Calculated properties

- Zr4Ta2C5 (space group C2/m): MACE-MPA-0 (machine-learned potential) unit cell volume 295.5 Å³, number of atoms in the cell 22
- RuNi3Ge2 (space group P4mm): DFT-PBEsol conventional cell volume 74.27 Å³, number of formula units Z 1
- Ag4CaSb2 (space group R-3m): TM cell volume V (hexagonal axes, 21 atoms) 448.7 Å³
- MnPtAgAl (space group F-43m): DFT (LDA) unit-cell volume (Z = 4) 229.3 Å³
- GdTe3 (space group Cmcm): r²SCAN+rVV10 cell volume V 484.8 Å³, number of atoms in the cell 16, volume per atom 30.30 Å³
- IrCo3Al4 (space group P4/mmm): optB88-vdW volume of the conventional unit cell 98.39 Å³, number of atoms in the cell 8
- InBr3 (space group C2/m): DFT (LDA) conventional cell volume 466.4 Å³, number of formula units Z 4
- C13H10IN3O7 (space group P-1): r²SCAN+rVV10 unit-cell volume (68 atoms) 731.7 Å³
- YSc4N5 (space group R-3m): DFT (r2SCAN) cell volume (hexagonal axes) 360.6 Å³, number of atoms in the cell 30, volume per atom 12.02 Å³
- TaIr7 (space group Fm-3m): DFT (r2SCAN) volume of the conventional unit cell 464.6 Å³, number of formula units Z 4
- YBi2SbO6 (space group P2/c): r²SCAN+U volume of the conventional unit cell 340.6 Å³, number of formula units Z 2, volume per atom 17.03 Å³
- FrLi3S2 (space group P-3m1): DFT-PBEsol unit cell volume 191.9 Å³, number of atoms in the cell 6
- Ag16Zn8SnSi7O32 (space group P1): DFT (r2SCAN) unit cell volume (64 atoms) 845.4 Å³
- Ta2Ge (space group I4/mcm): DFT (r2SCAN) unit cell volume (12 atoms) 200.8 Å³
- VO(OH)2 (space group C2/c): r²SCAN+U+rVV10 volume of the unit cell 200.2 Å³, number of atoms in the cell 24
- K3SiCl6 (space group P-1): r²SCAN+rVV10 volume of the unit cell 627.8 Å³, number of formula units Z 2
- K4Cu3O6 (space group C2/m): DFT (r2SCAN) volume of the unit cell 442.0 Å³, number of atoms in the cell 26, volume per atom 17.00 Å³
- Mg3ZnO4 (space group Pm-3m): SevenNet-l3i5 (machine-learned potential) conventional cell volume 78.33 Å³, number of formula units Z 1, volume per atom 9.791 Å³
- Sc2Zn4AlGa3 (space group C222): DFT-PBEsol cell volume V (20 atoms) 332.2 Å³
- AuIrS2 (space group R-3m): vdW-DF3-opt2 volume of the conventional unit cell (hexagonal axes) 230.8 Å³, number of atoms in the cell 12
- Li4Ga4SiGe3 (space group P-43m): PET-OMat-S (machine-learned potential) unit-cell volume 212.7 Å³, number of formula units Z 1, volume per atom 17.73 Å³
- CsCl-type TiC: DFT-PBE unit cell volume (2 atoms) 19.94 Å³, volume per atom 9.970 Å³
- PdNiGe2 (space group P4mm): SevenNet-l3i5 (machine-learned potential) unit-cell volume (4 atoms) 59.14 Å³, volume per atom 14.79 Å³
- RhCu2Al4 (space group Cmmm): DFT (r2SCAN) volume of the unit cell (14 atoms) 199.4 Å³
- Ca3FeRuSe8 (space group R3m): DFT (r2SCAN) cell volume (hexagonal axes) 999.2 Å³, number of formula units Z 3
- CaNiIn2O5 (space group C2/m): r²SCAN+U volume of the conventional unit cell 1714 Å³, number of formula units Z 16
- W2O3I4 (space group C2/m): r²SCAN+D4 cell volume 936.0 Å³, number of atoms in the cell 36
- Ta2CrN3 (space group P-62m): DFT-PBEsol cell volume 63.72 Å³, number of formula units Z 1
- Pd2Se (space group P63/mmc): DFT-PBEsol unit cell volume (6 atoms) 101.4 Å³
- Al4As3P (space group Pm): DFT-PBE volume of the conventional unit cell 182.4 Å³, number of formula units Z 1
- Fe2Co2BeAs2 (space group I4/m): DFT (r2SCAN) cell volume V (Z = 4) 345.5 Å³
- CsAs3O8 (space group C2/c): DFT (r2SCAN) unit cell volume 707.5 Å³, number of atoms in the cell 48